Computed values

r²SCAN+rVV10 predicts that amorphous B37N32H31 at 2.405 g/cm³ (remark: a learned potential made the glass; the glass is under strong stress) has a vibrational entropy at room temperature of 0.609 k_B per atom and a phonon zero-point energy of 196 meV/atom. r²SCAN+rVV10 predicts that amorphous 78SiO2·15.9B2O3·6.1La2O3 (remark: a learned potential made the glass) has a vibrational entropy at room temperature of 1.83 k_B per atom and a phonon zero-point energy of 106 meV/atom. r²SCAN+rVV10 predicts that amorphous 86.4SiO2·13.6P2O5 (remark: a learned potential made the glass) has a vibrational entropy at room temperature of 1.72 k_B per atom and a phonon zero-point energy of 106 meV/atom. r²SCAN+rVV10 gives amorphous Si86C14 at 2.431 g/cm³ (remark: a learned potential made the glass) a vibrational entropy at room temperature of 2.20 k_B per atom and a phonon zero-point energy of 68.0 meV/atom. r²SCAN+rVV10 predicts that amorphous Si8C83N9 (at.%, mass density 2.609 g cm⁻³) (remark: a learned potential made the glass) has a vibrational entropy at room temperature of 0.760 k_B per atom and a phonon zero-point energy of 154 meV/atom. r²SCAN+rVV10 gives amorphous Si82Al18 oxynitride with 23% N (remark: a learned potential made the glass) a vibrational entropy at room temperature of 1.56 k_B per atom and a phonon zero-point energy of 104 meV/atom. r²SCAN+rVV10 gives amorphous Hf0.6La0.4O1.377N0.282 (remark: a learned potential made the glass) a vibrational entropy at room temperature of 2.77 k_B per atom and a phonon zero-point energy of 60.0 meV/atom. r²SCAN+rVV10 predicts that amorphous Ge46As5Sb19Te30 (remark: a learned potential made the glass) has a vibrational entropy at room temperature of 5.17 k_B per atom and a phonon zero-point energy of 23.4 meV/atom. r²SCAN+rVV10 gives amorphous 81SiO2·12.5Al2O3·6.5B2O3 (remark: a learned potential made the glass) a vibrational entropy at room temperature of 1.68 k_B per atom and a phonon zero-point energy of 105 meV/atom. r²SCAN+rVV10 predicts that amorphous Si95Al5 oxide (remark: a learned potential made the glass; the cells have voids) has a vibrational entropy at room temperature of 1.66 k_B per atom and a phonon zero-point energy of 105 meV/atom. r²SCAN+rVV10 gives amorphous Ga23Te7Se70 (remark: a learned potential made the glass) a vibrational entropy at room temperature of 4.96 k_B per atom and a phonon zero-point energy of 26.1 meV/atom. r²SCAN+rVV10 gives amorphous Sb46As21Se33 (remark: a learned potential made the glass) a vibrational entropy at room temperature of 5.35 k_B per atom and a phonon zero-point energy of 22.0 meV/atom. r²SCAN+rVV10 gives amorphous (TiO2)0.88(SiO2)0.12 (remark: a learned potential made the glass) a vibrational entropy at room temperature of 2.00 k_B per atom and a phonon zero-point energy of 78.5 meV/atom. r²SCAN+rVV10 gives amorphous 54SiO2·25.5Al2O3·20.4La2O3 (remark: a learned potential made the glass) a vibrational entropy at room temperature of 2.06 k_B per atom and a phonon zero-point energy of 85.9 meV/atom. r²SCAN+rVV10 predicts that amorphous 76.3SiO2·16.1GeO2·7.5Al2O3 (remark: a learned potential made the glass) has a vibrational entropy at room temperature of 1.79 k_B per atom and a phonon zero-point energy of 99.1 meV/atom. r²SCAN+rVV10 gives amorphous Ge7As25Sb6Te62 (remark: a learned potential made the glass) a vibrational entropy at room temperature of 5.71 k_B per atom and a phonon zero-point energy of 20.0 meV/atom.